Calculated properties

We ran DFT (r2SCAN) on SrRh2B2 (space group Fddd) and found that its net moment is 0.00 μB/formula unit.
We ran DFT (r2SCAN) on Pd2CuZn (space group I-4m2) and found that its net moment is 0.00 μB/formula unit.